W2MoSi6 (space group Immm) by PBE -> unit cell volume 246.2 Å³, number of formula units Z 2